First-principles data

tetragonal CaO7Rb2Ta2 in I4/mmm, tetragonal was studied in r²SCAN shifted to the HSE06 gap, where its refractive index at 589 nm (across c) equals 1.96 and its refractive index at 589 nm (along c) equals 2.02.

Within r²SCAN+rVV10 with HSE06 band edges, interstitial Se in AgCu2TaSe4 in P-42m (in the growth that favours it most) is found to have a formation energy with Fermi level in mid gap of 1.50 eV.

Within r²SCAN+rVV10, amorphous Hf0.7La0.3O0.74N0.74 (remark: a learned potential made the glass) is found to have a harmonic heat capacity (100 K) of 0.122 J/(g K), a harmonic heat capacity (150 K) of 0.172 J/(g K), a harmonic heat capacity (200 K) of 0.210 J/(g K), a harmonic heat capacity (250 K) of 0.237 J/(g K), a harmonic heat capacity (300 K) of 0.257 J/(g K) and a harmonic heat capacity (400 K) of 0.283 J/(g K).

Te vacancy in Cd4Te3S in Pmn21 (site 2a at 0 0.16 0.62) was studied in r²SCAN+rVV10 with HSE06 band edges (remark: further charges may be stable), where its emission width at 300 K (electron capture at charge +1) equals 0.45 eV.

monoclinic Ba3IrO6 in C2/m, monoclinic was studied in PBEsol+U, where its highest polar longitudinal frequency equals 656 cm-1.

a hexagonal YSi2(10-10)/tetragonal AlInAs2(100) [zincblende (110)] stack was studied in r²SCAN+rVV10 (remark: this method failed a lab check: work of separation), where its work of separation equals 0.899 J/m².

orthorhombic Al4B2Mo2Ru in Pmmn, orthorhombic was studied in r²SCAN, where its bulk modulus equals 208 GPa.

Within r²SCAN+U, CdGaWO5 in C2/c is found to have an electron mass (along b) of 0.40 m_e, an electron mass (at 13° from the normal to the bc plane) of 0.46 m_e and an electron mass (at 13° from c) of 0.54 m_e.

Within r²SCAN+rVV10, monoclinic Cl6NaRb3Tl2 in C2/m, monoclinic is found to have an energy above hull of 37 meV/atom, a cohesive energy of 3.22 eV/atom, a density of 3.93 g/cm³ and a formation energy with spin-orbit coupling of -1.837 eV/atom.

tetragonal Hf4Zr in I4/m, tetragonal was studied in rev-vdW-DF2, where its volume equals 22.0 Å³/atom.

Within r²SCAN, orthorhombic HfPSc2 in Cmcm, orthorhombic is found to have a mean Bader basin volume (Sc) of 12.6 Å³, a mean Bader basin volume (Hf) of 28.5 Å³ and a mean Bader basin volume (P) of 25.1 Å³.

Ga2AlB2P5 in Cm was studied in PET-OMat-S (machine-learned potential), where its volume equals 16.8 Å³/atom.